When rutile tungsten dioxide in P42/mnm is calculated with DFT (r2SCAN), the cell volume is 66.51 Å³ and the number of atoms in the cell is 6. When SrCaRh4B4 in F222 is calculated with DFT (r2SCAN), the cell volume is 588.8 Å³ and the number of formula units Z is 4. We ran PET-MAD-S 1.6 (machine-learned potential) on Ge5C7 in Cm and found that its cell volume is 271.7 Å³ and its number of atoms in the cell is 24. We ran rev-vdW-DF2 on SrH2S4 in P21 and found that its cell volume (Z = 2) is 262.4 Å³. We ran CHGNet 0.3.0+D3(BJ) (machine-learned potential) on ordered AlTe0.5Se0.5 in R3m and found that its cell volume (hexagonal axes, 12 atoms) is 309.5 Å³. When HfZrV10 in C2/m is calculated with DFT (PBEsol), the cell volume is 345.1 Å³ and the number of atoms in the cell is 24. We ran DFT (PBE) on ordered W0.6Mo0.4 in Fmmm and found that its cell volume (20 atoms) is 320.0 Å³. When SnGe6SeS4Te2 in Imm2 is calculated with DFT (PBEsol), the cell volume is 637.2 Å³, the number of formula units Z is 2 and the volume per atom is 22.76 Å³. We ran DFT (PBEsol) on CaPd2Au4 in I4/mmm and found that its cell volume (14 atoms) is 252.2 Å³. We ran hybrid DFT (HSE06) on ScZr2NbC4 in Imma and found that its cell volume (32 atoms) is 391.1 Å³ and its volume per atom is 12.22 Å³. When Al4Se3S in P3m1 is calculated with PBEsol+D3, the cell volume is 186.7 Å³ and the number of formula units Z is 1. We ran r2SCAN+rVV10 on CrGaS3 in Cmc21 and found that its cell volume (20 atoms) is 386.0 Å³. We ran DFT (r2SCAN) on Ba4Ge2Se4TeS3 in Pm and found that its cell volume is 436.7 Å³ and its number of atoms in the cell is 14. When ordered K0.2Na0.8Cl in C2/m is calculated with r2SCAN+rVV10, the cell volume (20 atoms) is 466.0 Å³. When CaLaAl2 in Fm-3m is calculated with DFT (r2SCAN), the cell volume (16 atoms) is 426.7 Å³ and the volume per atom is 26.67 Å³. We ran PET-MAD (a learned potential that was trained on r2SCAN), at its own relaxed structure and not DFT's on rock-salt niobium carbide in Fm-3m and found that its cell volume is 91.12 Å³ and its number of atoms in the cell is 8. We ran r2SCAN+rVV10 on K3Y3USe8 in R-3m and found that its cell volume (hexagonal axes) is 1372 Å³, its number of atoms in the cell is 45 and its volume per atom is 30.48 Å³. We ran DFT (r2SCAN) on Nb8Pb in I4/mmm and found that its cell volume (Z = 2) is 337.6 Å³ and its volume per atom is 18.75 Å³. When Sc2Ti2C3 in R-3m is calculated with DFT (r2SCAN), the cell volume (hexagonal axes, Z = 3) is 276.2 Å³. When NbMoN in P4/nmm is calculated with DFT (r2SCAN), the cell volume (6 atoms) is 74.46 Å³ and the volume per atom is 12.41 Å³. When Cu2SiTe3 in Cc is calculated with r2SCAN+rVV10, the cell volume (Z = 4) is 615.8 Å³ and the volume per atom is 25.66 Å³. When CsNaSn2Cl6 in R3 is calculated with DFT (PBEsol), the cell volume (hexagonal axes) is 939.8 Å³ and the number of atoms in the cell is 30. When CaLa2Cu2O6 in I4/mmm is calculated with DFT (PBE), the cell volume is 288.9 Å³, the number of formula units Z is 2 and the volume per atom is 13.13 Å³. We ran PBE+D3 on InGaS2 in P-3m1 and found that its cell volume is 195.1 Å³ and its number of formula units Z is 2.